First-principles data

Ag2BaO8Sr (space group #1) was studied in DFT (PBEsol), where its conventional cell volume equals 178.7 Å³ and its number of formula units Z equals 1. Within r2SCAN meta-GGA, BaNbO6SrTi (space group #47) is found to have a cell volume V (10 atoms) of 129.5 Å³. Within r2SCAN meta-GGA, CoMnNiZn (space group #216) is found to have a unit cell volume of 187.4 Å³ and a number of atoms in the cell of 16. Within DFT (PBEsol), AuGaSc (space group #189) is found to have a conventional cell volume of 160.3 Å³ and a number of formula units Z of 3. AuPSn (space group #5) was studied in TM, where its conventional cell volume (Z = 4) equals 260.8 Å³ and its volume per atom equals 21.74 Å³. Within r2SCAN meta-GGA, PtSi2Zr6 (space group #189) is found to have a unit cell volume (9 atoms) of 180.4 Å³ and a volume per atom of 20.04 Å³. Within AM05, PbSnPBi (space group R3m) is found to have a unit-cell volume (hexagonal axes) of 404.5 Å³ and a number of formula units Z of 3. As2AuCd4Na (space group #166) was studied in r2SCAN meta-GGA, where its volume of the unit cell (hexagonal axes, Z = 3) equals 583.2 Å³ and its volume per atom equals 24.30 Å³. anti-ThCr2Si2-type BiEr2O2 was studied in r2SCAN meta-GGA, where its unit-cell volume equals 194.6 Å³, its number of atoms in the cell equals 10 and its volume per atom equals 19.46 Å³. Within DFT (PBEsol), AgGaSTe (space group P3m1) is found to have a unit cell volume of 82.41 Å³ and a number of atoms in the cell of 4. Within r²SCAN+rVV10, AgGaP2S6 (space group P-31c) is found to have a volume of the unit cell of 409.4 Å³, a number of atoms in the cell of 20 and a volume per atom of 20.47 Å³. Pa2VRe3 (space group P63/mmc) was studied in r2SCAN meta-GGA, where its cell volume equals 218.0 Å³ and its number of formula units Z equals 2.